* KInH [R-3m]: GGA-PBEsol unit cell volume (hexagonal axes, Z = 6) 462.2 Å³
* Ba2CaTeO6 [I4/m]: LDA unit cell volume 285.5 Å³, number of atoms in the cell 20
* lithium oxide (Li2O) [I4_1/amd]: GGA-PBEsol unit cell volume 109.7 Å³, number of atoms in the cell 12
* Cu3Au-type Pt3In: HISS+SOC unit cell volume 63.44 Å³, number of atoms in the cell 4, volume per atom 15.86 Å³
* SrCaBr4 [R-3m]: vdW-DF3-opt2 unit cell volume (hexagonal axes) 609.8 Å³, number of atoms in the cell 18, volume per atom 33.88 Å³
* YTlSe2 [R-3m]: r²SCAN unit cell volume (hexagonal axes) 349.7 Å³, number of formula units Z 3
* SrSc2S4 [Pnma]: r2SCAN+rVV10 unit cell volume 600.9 Å³, number of formula units Z 4, volume per atom 21.46 Å³
* Ba3Sc2Bi4 [C2/m]: r2SCAN+rVV10 unit cell volume (18 atoms) 698.4 Å³
* Hg2Zn5S7 [I-4m2]: Stillinger-Weber (force field) unit cell volume 594.5 Å³, number of atoms in the cell 28
* Pt2AgSi [Cmcm]: r²SCAN unit cell volume 249.0 Å³, number of atoms in the cell 16
* uranium dodecaboride (UB12) [Fm-3m]: r2SCAN+rVV10 unit cell volume 410.5 Å³, number of formula units Z 4, volume per atom 7.895 Å³
* MgCoGa [Imma]: r²SCAN unit cell volume (Z = 4) 175.6 Å³
* TiZrMo4 [F-43m]: HSE unit cell volume 415.6 Å³, number of atoms in the cell 24
* CuTi2Te4 [C2/m]: r2SCAN+rVV10 unit cell volume (Z = 2) 332.6 Å³, volume per atom 23.76 Å³
* HfTlAlAs2 [P-4m2]: PET-OMat-S (machine-learned potential) unit cell volume (5 atoms) 138.6 Å³, volume per atom 27.72 Å³
* Zr5NbSi4 [P4/m]: PET-OMAD-S (machine-learned potential) unit cell volume (Z = 1) 177.7 Å³
* CuCo2P2N5 [Cmc2_1]: r2SCAN+rVV10 unit cell volume 396.0 Å³, number of formula units Z 4, volume per atom 9.900 Å³
* NaMnFeH7 [Imm2]: GGA-PBE unit cell volume 164.8 Å³, number of formula units Z 2, volume per atom 8.240 Å³
* KNO3 [R32]: GGA-PBEsol unit cell volume (hexagonal axes, 15 atoms) 257.2 Å³, volume per atom 17.15 Å³
* La5Ru2Bi [I4/mcm]: GGA-PBEsol unit cell volume (32 atoms) 888.6 Å³
* α-lithium gallate: r²SCAN unit cell volume (hexagonal axes, Z = 3) 105.8 Å³, volume per atom 8.820 Å³
* V6CoSe2 [P-62m]: GGA-PBEsol unit cell volume (Z = 1) 118.6 Å³, volume per atom 13.18 Å³
* YNiAl4 [Cmcm]: r²SCAN unit cell volume 409.2 Å³, number of formula units Z 4
* cesium zirconium iodide (Cs2ZrI6) [Fm-3m]: r2SCAN+rVV10 unit cell volume 1562 Å³, number of formula units Z 4